[r2SCAN+rVV10] GdTaO4 (001)/InN (10-10): work per unit area to separate the interface into two free surfaces = 1.59 J/m2, shortest interfacial contact distance = 2.16 Å, dipole potential step across the interface = 0.515 eV
[r²SCAN] brownmillerite-type Sr2In2O5, +1.6% strain along the [100] axis, no transverse cell relaxation (remark: without LO-TO splitting): top zone-centre optical mode = 686 cm⁻¹
[r²SCAN] trigonal Zr3TaGa2 in P-3m1, No. 164, fixed Zr3TaSn2 cell: mean nearest-neighbour (NN) spacing = 2.908 Å, mean distance between the gallium site and the 11 closest atoms = 3.093 Å
[HSE06] monoclinic AgMoO3F in P21/m, No. 11: calculated bandgap = 3.1 eV
[r²SCAN] trigonal Li3GdSb2 in P-3m1, No. 164, T/K = 600: lattice thermal conductivity along the a axis within a single 100 nm grain = 1.9 W/(m·K), grain-interior phonon thermal conductivity parallel to b at 100 nm grain size = 1.9 W/(m·K), intragrain lattice thermal conductivity along c for a grain size of 100 nm = 1.4 W/(m·K)
[r²SCAN] In2HfF11 in Ibam: In 5s orbital occupancy per atom = 0.4, occupied In 5s band center relative to the valence band maximum = -4.86 eV, In 5p orbital occupancy per atom = 0.5, occupied In 5p band center relative to the valence band maximum = -3.04 eV, Hf 5d orbital occupancy per atom = 1.4, occupied Hf 5d band center relative to the valence band maximum = -2.94 eV
[sX-LDA] rhombohedral ScTaC2 in R3m, No. 160: near-Fermi-level density of states (DOS, window half-width ≈ 0.2 eV) = 0.232 states/eV per atom, mean magnitude of the group velocity on the Fermi surface = 2.481 10⁵ m/s
[HSE06] monoclinic C12H16Br2CuN4O4 in P21/c, No. 14: calculated bandgap = 3.9 eV
[r2SCAN+rVV10] orthorhombic C12H20Si2 in C2221, No. 20: elastic tensor component C44 = 3.6 GPa, elastic tensor component C55 = 3.6 GPa, elastic tensor component C66 = 1.3 GPa
[r²SCAN] monoclinic RbSbB2O6 in Cc, No. 9: ferroelectric switching barrier (upper bound) = 545 meV per atom, upper limit of the intrinsic coercive field = 277 MV/cm, energy of the nonpolar reference structure relative to the polar phase = 464 meV per atom
[r²SCAN] cubic Ta2VMo in Fm-3m, No. 225: frequency of the lowest Γ-point optical mode (negative values denote imaginary frequencies) = 148.7 cm⁻¹
[r2SCAN with spin–orbit coupling] CuNb3O8 in P21/c (remark: The undoped crystal's own electrons and holes change the coefficient by 10 μV/K or more up to 10¹⁹ per cm³ at 600 K and up to 10²⁰ at 900 K, and the second set's often at heavier doping and lower temperature too. Those values, of which some even have their sign reversed, hang on the gap, and on giving electrons and holes the same relaxation time. r2SCAN usually makes a gap too narrow. HSE06 gives these bands a gap of 1.76 eV; The holes are so heavy that they may hop rather than move in bands, which the calculation assumes): largest principal value of the undoped σ/τ tensor at 600 K = 0.0043 ×10¹⁸ per Ω m s, largest principal value of the undoped σ/τ tensor at 900 K = 0.077 ×10¹⁸ per Ω m s, σ/τ (no doping, second principal direction, T = 600 K) = 0.0019 ×10¹⁸ per Ω m s, σ/τ (no doping, second principal direction, T = 900 K) = 0.036 ×10¹⁸ per Ω m s
[r²SCAN] cubic TbAu2In in Fm-3m, No. 225: N(EF) = 0.38 per eV per atom
[r²SCAN] Ce3CuSiS7 in P63, at 600 K: lattice heat conductivity = 1.2 W/(m·K), isotopically pure lattice thermal conductivity = 1.2 W/(m·K), polycrystalline lattice thermal conductivity (100 nm grain size) = 0.96 W/(m·K), phonon thermal diffusivity = 0.67 mm²/s, CV per unit volume = 1.82 MJ/(m³ K), heat-capacity-weighted anharmonic phonon linewidth as a percentage of frequency = 4.2
[r2SCAN+rVV10 with HSE06 band edges] WMoSe4 in Cmm2, N on Se's site, site 4e at 0 0.38 0.83, in the growth that favours it most: defect formation energy of the 0 charge state for EF at the valence band edge = 1.51 eV, defect formation energy of the -1 charge state for EF at the valence band edge = 1.84 eV
[r2SCAN+rVV10] spinel cadmium indate in Fd-3m, No. 227: magnetic moment = 0.0 μ_B/atom